{"compound": "Mn₂Fe₄Ge₂C", "space_group": "Fmmm, No. 69", "method": "DFT (r2SCAN)", "average partial charge on manganese by Bader partitioning [e]": 0.62, "average partial charge on iron by Bader partitioning [e]": 0.31, "average partial charge on germanium by Bader partitioning [e]": -0.52, "average partial charge on carbon by Bader partitioning [e]": -1.44}
{"compound": "C8H10N4OS2", "space_group": "P21", "method": "r²SCAN+rVV10", "average partial charge on carbon by Bader partitioning [e]": 0.49, "average partial charge on hydrogen by Bader partitioning [e]": 0.13, "average partial charge on oxygen by Bader partitioning [e]": -1.23, "average partial charge on nitrogen by Bader partitioning [e]": -1.07, "average partial charge on sulfur by Bader partitioning [e]": 0.12}
{"compound": "Pd₁₄AuSb", "space_group": "Amm2, No. 38", "method": "DFT (r2SCAN)", "average partial charge on palladium by Bader partitioning [e]": -0.04, "average partial charge on gold by Bader partitioning [e]": -0.24, "average partial charge on antimony by Bader partitioning [e]": 0.78}
{"compound": "La₄Bi₃", "space_group": "I-43d, No. 220", "method": "r²SCAN+rVV10", "average partial charge on lanthanum by Bader partitioning [e]": 1.27, "average partial charge on bismuth by Bader partitioning [e]": -1.70}
{"compound": "YSc3", "space_group": "P63/mmc", "method": "DFT (r2SCAN)", "average partial charge on yttrium by Bader partitioning [e]": 0.62, "average partial charge on scandium by Bader partitioning [e]": -0.17}
{"compound": "RhPd₆Pt", "space_group": "P4/mmm, No. 123", "method": "DFT (r2SCAN)", "average partial charge on rhodium by Bader partitioning [e]": 0.13, "average partial charge on palladium by Bader partitioning [e]": 0.02, "average partial charge on platinum by Bader partitioning [e]": -0.25}
{"compound": "In₄HfTe₄", "space_group": "R-3, No. 148", "method": "r²SCAN+rVV10", "average partial charge on indium by Bader partitioning [e]": 0.47, "average partial charge on hafnium by Bader partitioning [e]": 1.77, "average partial charge on tellurium by Bader partitioning [e]": -0.92}
{"compound": "Cs₂LiScBi₂", "space_group": "Ibam, No. 72", "method": "r²SCAN+rVV10", "average partial charge on cesium by Bader partitioning [e]": 0.68, "average partial charge on lithium by Bader partitioning [e]": 0.87, "average partial charge on scandium by Bader partitioning [e]": 1.51, "average partial charge on bismuth by Bader partitioning [e]": -1.87}